Calculated properties

Task: estimate the r²SCAN+U result for the lithium nickel tungsten oxide Li2NiW2O8 in P-1, triclinic (at 600 K).
Answer: median mean free path Λ of thermal energy carriers 12 nm, median velocity of the phonons responsible for heat conduction 2.8 km/s and median τ_ph (heat carriers) 3.8 ps

Q: What does DFT (r2SCAN) give for CaSnB2S6 in R-3 (at 300 K)?
A: The median mean free path Λ of thermal energy carriers is 29 nm, the median velocity of the phonons responsible for heat conduction is 2.6 km/s and the median τ_ph (heat carriers) is 9.6 ps.

Q: What does r²SCAN+U give for the chromium rhenium oxide Cr2ReO6 in P4_2/mnm, tetragonal (at 600 K)?
A: The median mean free path Λ of thermal energy carriers is 62 nm, the median velocity of the phonons responsible for heat conduction is 3.9 km/s and the median τ_ph (heat carriers) is 15 ps.

Q: What does r²SCAN+U give for FeCuYBaO5 in P4mm, tetragonal (at 300 K)?
A: The median mean free path Λ of thermal energy carriers is 17 nm, the median velocity of the phonons responsible for heat conduction is 2.9 km/s and the median τ_ph (heat carriers) is 7.1 ps.

Task: estimate the DFT (r2SCAN) result for ThNF in R-3m, rhombohedral (at 300 K).
Answer: median mean free path Λ of thermal energy carriers 37 nm, median velocity of the phonons responsible for heat conduction 2.5 km/s and median τ_ph (heat carriers) 14 ps

Task: estimate the DFT (r2SCAN) result for the zirconium ruthenium antimonide Zr2Ru3Sb2 in R3m, rhombohedral (at 600 K).
Answer: median mean free path Λ of thermal energy carriers 16 nm, median velocity of the phonons responsible for heat conduction 2.7 km/s and median τ_ph (heat carriers) 6.0 ps

Q: What does r²SCAN+U give for ordered W0.5Mo0.5O2 in Cmmm, orthorhombic (at 300 K)?
A: The median mean free path Λ of thermal energy carriers is 70 nm, the median velocity of the phonons responsible for heat conduction is 3.6 km/s and the median τ_ph (heat carriers) is 20 ps.

Q: What does DFT (r2SCAN) give for the magnesium zinc fluoride MgZn2F6 in P-31m, trigonal (at 600 K)?
A: The median mean free path Λ of thermal energy carriers is 8.3 nm, the median velocity of the phonons responsible for heat conduction is 2.7 km/s and the median τ_ph (heat carriers) is 2.4 ps.

Q: What does DFT (r2SCAN) give for NbCu3SeS3 in R3m, rhombohedral (at 300 K)?
A: The median mean free path Λ of thermal energy carriers is 79 nm, the median velocity of the phonons responsible for heat conduction is 2.3 km/s and the median τ_ph (heat carriers) is 32 ps.

Task: estimate the r²SCAN+rVV10 result for the manganese gallium sulfide Mn2Ga2S5 in P-3m1, trigonal (at 300 K).
Answer: median mean free path Λ of thermal energy carriers 28 nm, median velocity of the phonons responsible for heat conduction 2.5 km/s and median τ_ph (heat carriers) 9.3 ps

Task: estimate the r²SCAN+U result for the nickel gallium chromium oxide NiGa2CrO6 in C2/c, monoclinic (at 600 K).
Answer: median mean free path Λ of thermal energy carriers 53 nm, median velocity of the phonons responsible for heat conduction 3.5 km/s and median τ_ph (heat carriers) 12 ps

Q: What does r²SCAN+rVV10 give for the scandium selenide Sc2Se3 in R-3m, rhombohedral (at 600 K)?
A: The median mean free path Λ of thermal energy carriers is 13 nm, the median velocity of the phonons responsible for heat conduction is 2.3 km/s and the median τ_ph (heat carriers) is 5.7 ps.

Task: estimate the DFT (r2SCAN) result for Cu3Au-type Ir3Ti (at 300 K).
Answer: median mean free path Λ of thermal energy carriers 44 nm, median velocity of the phonons responsible for heat conduction 2.6 km/s and median τ_ph (heat carriers) 17 ps

Q: What does DFT (r2SCAN) give for the titanium manganese iridium germanide TiMnIrGe in F-43m, cubic (at 300 K)?
A: The median mean free path Λ of thermal energy carriers is 48 nm, the median velocity of the phonons responsible for heat conduction is 2.8 km/s and the median τ_ph (heat carriers) is 16 ps.

Task: estimate the r²SCAN+rVV10 result for the iron tantalum telluride FeTaTe3 in P2_1/m, monoclinic (at 300 K).
Answer: median mean free path Λ of thermal energy carriers 46 nm, median velocity of the phonons responsible for heat conduction 1.6 km/s and median τ_ph (heat carriers) 26 ps

Q: What does DFT (r2SCAN) give for hexagonal YGaO3 in P63cm (at 600 K)?
A: The median mean free path Λ of thermal energy carriers is 44 nm, the median velocity of the phonons responsible for heat conduction is 3.9 km/s and the median τ_ph (heat carriers) is 8.2 ps.

Task: estimate the r²SCAN+U result for the strontium yttrium iron oxide Sr2YFe3O8 in P4/mmm, tetragonal (at 300 K).
Answer: median mean free path Λ of thermal energy carriers 16 nm, median velocity of the phonons responsible for heat conduction 3.3 km/s and median τ_ph (heat carriers) 4.6 ps

Task: estimate the DFT (r2SCAN) result for the potassium silver oxide KAgO in I4/mmm, tetragonal (at 300 K).
Answer: median mean free path Λ of thermal energy carriers 25 nm, median velocity of the phonons responsible for heat conduction 1.5 km/s and median τ_ph (heat carriers) 14 ps

Task: estimate the r²SCAN+rVV10 result for the silver magnesium gallium selenide AgMg2GaSe4 in I-42m, tetragonal (at 300 K).
Answer: median mean free path Λ of thermal energy carriers 59 nm, median velocity of the phonons responsible for heat conduction 1.8 km/s and median τ_ph (heat carriers) 30 ps

Task: estimate the r²SCAN+rVV10 result for Ca3TeS2 in P-3m1, trigonal (at 300 K).
Answer: median mean free path Λ of thermal energy carriers 23 nm, median velocity of the phonons responsible for heat conduction 2.4 km/s and median τ_ph (heat carriers) 10 ps